{"compound": "Au2CaSiTe4", "space_group": "I-42m", "method": "HSE06", "mean atomic volume [A^3/atom]": 32.3}
{"compound": "La4IrO7", "space_group": "C2/m", "system": "at 4 GPa", "method": "r2SCAN", "mean atomic volume [A^3/atom]": 15.0}
{"compound": "CsTlZn2Sb2", "space_group": "P-3m1", "method": "PBEsol", "mean atomic volume [A^3/atom]": 31.3}
{"compound": "LaCo2As3", "space_group": "Pmmn", "method": "r2SCAN+rVV10", "mean atomic volume [A^3/atom]": 17.5}
{"compound": "Li2ZrGeTe4", "space_group": "P2/m", "method": "r2SCAN+rVV10", "mean atomic volume [A^3/atom]": 25.9}
{"compound": "TaAlB", "space_group": "Cmcm", "method": "r2SCAN+SOC", "mean atomic volume [A^3/atom]": 12.4}
{"compound": "Cs2KMoBr6", "space_group": "Fm-3m", "method": "optPBE-vdW", "mean atomic volume [A^3/atom]": 37.5}
{"compound": "MnSnSb2O8", "space_group": "Cmmm", "method": "r2SCAN+U", "mean atomic volume [A^3/atom]": 11.9}